Computed values

Calculations on K2SnO2 in P2_12_12_1 with DFT (r2SCAN) yield a root-mean-square displacement of oxygen atoms along a at 298 K of 0.126 Å, a root mean square displacement (RMSD) of O along the crystallographic b axis at 298 K of 0.114 Å and a root-mean-square displacement of oxygen along the c axis at 298 K of 0.139 Å.
Calculations on Sr2SnO4 in Pbam with DFT (r2SCAN) yield a magnetic moment of 0.00 μB/atom.
With r2SCAN + SOC, we obtain for holes in NaBS2 in R-3c a S (900 K, doping 1e+18 cm⁻³) of 685 μV K⁻¹, a S (900 K, doping 1e+19 cm⁻³) of 487 μV K⁻¹, a S (900 K, doping 1e+20 cm⁻³) of 294 μV K⁻¹ and a S (900 K, doping 1e+21 cm⁻³) of 120 μV K⁻¹.
With DFT (r2SCAN), we obtain for Hf2TaNbSi2 in Pma2 (1 + 1 superlattice) a mean nearest-neighbour (NN) distance of niobium for a coordination number of 15 of 3.089 Å.
Calculations on Ce6SbS12 in R-3 with r2SCAN+rVV10 yield a Fermi-level DOS projected onto Ce 5d orbitals (per eV per Ce atom) of 0.025, a Fermi-level DOS projected onto Ce 4f orbitals (per eV per Ce atom) of 3.28, a Fermi-level DOS projected onto Sb 5s orbitals (per eV per Sb atom) of 0.11, a Fermi-level DOS projected onto Sb 5p orbitals (per eV per Sb atom) of 0.014 and a Fermi-level DOS projected onto S 3p orbitals (per eV per S atom) of 0.049.
With r2SCAN+rVV10 shifted to the HSE06 gap, we obtain for Na(H2S)(SeH) in C2/m a static index of refraction (electronic only) of 1.67, an electronic part of the relative permittivity (εel) of 2.78, a real part of the complex refractive index at 589 nm of 1.71, a long-wavelength refractive-index anisotropy of 0.170, a refractive-index anisotropy at 589 nm of 0.202 and a reciprocal dispersive power of 20.
With DFT (r2SCAN), we obtain for CaPdZn in P-62m a CIELAB lightness of 86, an a* value of 0.00, a b* of 14 and a C* of 14.
Calculations on CuMnTe4 in P2/m with r2SCAN+rVV10 yield a shortest Cu–Te bond length of 2.57 Å and a shortest Mn–Te bond length of 2.73 Å.
With DFT (r2SCAN), we obtain for Sr2In7Ga in P-4m2 a formation energy per atom of -0.40 eV atom⁻¹.
With DFT (r2SCAN), we obtain for MgAl2O4 in Cmcm an average Bader volume of Mg of 4.6 Å3, an average Bader volume of Al of 3.1 Å3 and an average Bader volume of O of 12.2 Å3.
Calculations on TiRuNiPt in Pmmm with vdW-DF2 yield a density of states within about 0.4 eV of the Fermi energy of 0.925 states/eV per atom.
With MACE-MPA-0 (machine-learned potential), we obtain for AgAu3Sn4Sb4 in P-43m a bulk modulus of 61 GPa.
Calculations on vacancy-ordered double perovskite Cs2TeCl6 in Fm-3m with hybrid DFT (HSE06) yield a calculated direct band gap of 3.52 eV.
Calculations on H_{i}–V_{Mg} in MgO in Fm-3m with hybrid DFT (HSE06) yield a metastable ε(2-/3-) − Ev of 5.94 eV and a metastable Ec − ε(2-/3-) of 0.60 eV.
Calculations on Cr5Sb4 in I4/m with DFT (r2SCAN) yield a DOS at the Fermi level (SOC included) of 0.49 per eV per atom.
Calculations on chromatite (CaCrO4) with hybrid DFT (HSE06) yield a calculated direct band gap of 3.70 eV.